{"compound": "Y2BiO2", "space_group": "I4/mmm", "system": "+1.5% uniaxial strain along [100]", "method": "HISS", "density of states within about 0.2 eV of the Fermi level [states/eV per atom]": 0.098, "uniaxial stress, positive in tension [GPa]": 1.461}
{"compound": "hexagonal close-packed aluminum", "method": "LDA", "density of states within about 0.2 eV of the Fermi level [states/eV per atom]": 0.406, "mean Fermi velocity [10⁵ m/s]": 15.19}
{"compound": "MgTi2B6", "space_group": "P6/mmm", "system": "on the lattice of MgSc2B6", "method": "PBEsol", "density of states within about 0.2 eV of the Fermi level [states/eV per atom]": 0.253}
{"compound": "Ti6RhNi5", "space_group": "C2/m", "system": "(100) surface, 19.1 Å film", "method": "PBEsol", "density of states within about 0.2 eV of the Fermi level [states/eV per atom]": 1.157}
{"compound": "V3WCo2Ge3", "space_group": "Amm2", "method": "HISS", "density of states within about 0.2 eV of the Fermi level [states/eV per atom]": 0.405}
{"compound": "Ta2Nb2CN3", "space_group": "Amm2", "method": "r²SCAN", "density of states within about 0.2 eV of the Fermi level [states/eV per atom]": 0.405}
{"compound": "ScW2B6", "space_group": "P6/mmm", "method": "r²SCAN", "remark": "doubtful", "density of states within about 0.2 eV of the Fermi level [states/eV per atom]": 0.352}
{"compound": "NbNi5Pd3", "space_group": "Imm2", "method": "r²SCAN", "density of states within about 0.2 eV of the Fermi level [states/eV per atom]": 0.883, "spin polarisation near the Fermi level [%]": -58.13, "largest spin moment on one atom [μB]": 0.641}
{"compound": "vanadium(III) oxychloride (VOCl)", "system": "2D sheet, biaxially strained in plane by +1.2%", "method": "WC", "density of states within about 0.2 eV of the Fermi level [states/eV per atom]": 0.859, "spin polarisation near the Fermi level [%]": 100, "largest spin moment on one atom [μB]": 1.522}
{"compound": "A15 V3Au", "space_group": "Pm-3n", "system": "-2.4% biaxial strain in the (001) plane", "method": "r2SCAN+SOC", "remark": "doubtful: the average over energy may be far from the value at the Fermi level itself, and can even change the other way", "density of states within about 0.2 eV of the Fermi level [states/eV per atom]": 1.585}
{"compound": "Hf3S4Te2", "space_group": "C2/m", "method": "r2SCAN+D3(BJ)", "density of states within about 0.2 eV of the Fermi level [states/eV per atom]": 0.098, "shear modulus (Hill average) [GPa]": 20.81, "Young's modulus (Hill average) [GPa]": 49.84, "Poisson's ratio (Hill average)": 0.198}
{"compound": "Ru3PtAl4", "space_group": "R-3m", "method": "SCAN", "density of states within about 0.2 eV of the Fermi level [states/eV per atom]": 0.306}
{"compound": "LaPtP", "space_group": "P63/mmc", "method": "LDA (VWN)", "density of states within about 0.2 eV of the Fermi level [states/eV per atom]": 0.395}
{"compound": "Hf2Si3C2Ge3", "space_group": "R3m", "method": "rev-vdW-DF2", "density of states within about 0.2 eV of the Fermi level [states/eV per atom]": 0.512}
{"compound": "Nb2GaAl3", "space_group": "R-3m", "method": "PBEsol", "density of states within about 0.2 eV of the Fermi level [states/eV per atom]": 0.583, "shear modulus (Hill average) [GPa]": 91.36, "Young's modulus (Hill average) [GPa]": 227.6, "elastic constant C11 [GPa]": 264.4, "elastic constant C12 [GPa]": 87.94, "elastic constant C13 [GPa]": 87.21}
{"compound": "Mn4ZnGaN2", "space_group": "P-6m2", "method": "OFR2", "density of states within about 0.2 eV of the Fermi level [states/eV per atom]": 0.716, "spin polarisation near the Fermi level [%]": -10.31, "largest spin moment on one atom [μB]": 2.763}
{"compound": "NbTiN", "space_group": "P31m", "method": "r2SCAN+rVV10", "density of states within about 0.2 eV of the Fermi level [states/eV per atom]": 0.398}
{"compound": "Sr2IrRuFe2Si4", "space_group": "C222", "method": "r2SCAN+rVV10", "density of states within about 0.2 eV of the Fermi level [states/eV per atom]": 0.452, "spin polarisation near the Fermi level [%]": -29.74, "largest spin moment on one atom [μB]": 1.785}
{"compound": "In2Al2N3As", "space_group": "Pmm2", "method": "r²SCAN", "density of states within about 0.2 eV of the Fermi level [states/eV per atom]": 0.102}
{"compound": "delta-AuSn", "space_group": "P63/mmc", "system": "+1% uniaxial strain along [0001], other dimensions held", "method": "MS2", "density of states within about 0.2 eV of the Fermi level [states/eV per atom]": 0.331, "mean Fermi velocity [10⁵ m/s]": 11.53, "energy relative to the unstrained cell [meV/atom]": 1.508, "uniaxial stress, positive in tension [GPa]": 1.808}
{"compound": "Pt3TeS2Se3", "space_group": "P3m1", "method": "r2SCAN+rVV10", "density of states within about 0.2 eV of the Fermi level [states/eV per atom]": 0.150}
{"compound": "Ca4Mg(110) surface", "space_group": "I4/m", "system": "13.6 Å thick film", "method": "rev-vdW-DF2", "density of states within about 0.2 eV of the Fermi level [states/eV per atom]": 1.440}
{"compound": "YIrGe2", "space_group": "Cmcm", "system": "pressurized to 6 GPa", "method": "HSEsol", "density of states within about 0.2 eV of the Fermi level [states/eV per atom]": 0.331}
{"compound": "AgAuSn8", "space_group": "C222", "system": "(100) plane strained biaxially by +1%", "method": "BEEF-vdW", "remark": "doubtful: it relaxed to a cell whose proportions differ from the given one's by over 8%", "density of states within about 0.2 eV of the Fermi level [states/eV per atom]": 0.486, "energy relative to the unstrained cell [meV/atom]": 0.986, "mean in-plane stress, positive in tension [GPa]": 0.644}
{"compound": "CrNi3", "space_group": "Pmmm", "system": "(001) plane strained biaxially by +1%", "method": "PBEsol", "remark": "doubtful: the cells may be in different spin or electronic states, so their differences needn't come from the stated change", "density of states within about 0.2 eV of the Fermi level [states/eV per atom]": 1.314}
{"compound": "Zn3Cu", "space_group": "Pmmm", "method": "r2SCAN+SOC", "density of states within about 0.2 eV of the Fermi level [states/eV per atom]": 0.234, "mean Fermi velocity [10⁵ m/s]": 11.47}
{"compound": "ZrInSeS", "space_group": "R3m", "method": "BEEF-vdW", "density of states within about 0.2 eV of the Fermi level [states/eV per atom]": 0.525, "mean Fermi velocity [10⁵ m/s]": 4.345}
{"compound": "Zr2HgAl", "space_group": "Cmmm", "method": "BEEF-vdW", "density of states within about 0.2 eV of the Fermi level [states/eV per atom]": 0.742, "mean Fermi velocity [10⁵ m/s]": 3.707, "energy relative to the P4/mmm structure [meV/atom]": 44.61}
{"compound": "NbSeTe", "system": "2D sheet, bilayer, parallel stacking, Se above a hollow site", "method": "r2SCAN+D3(BJ)", "density of states within about 0.2 eV of the Fermi level [states/eV per atom]": 0.953, "binding energy of the two layers [J/m²]": 0.441}
{"compound": "SrCuIn2Ge", "space_group": "I4mm", "system": "in the SrAuIn2Ge lattice", "method": "MS2", "density of states within about 0.2 eV of the Fermi level [states/eV per atom]": 0.244}
{"compound": "Hf4RhIn", "space_group": "P4/mmm", "system": "(110) surface, 9.1 Å film", "method": "MVS", "density of states within about 0.2 eV of the Fermi level [states/eV per atom]": 0.597}
{"compound": "Na2SnSTe2", "space_group": "P3m1", "method": "LDA", "remark": "doubtful", "density of states within about 0.2 eV of the Fermi level [states/eV per atom]": 0.511}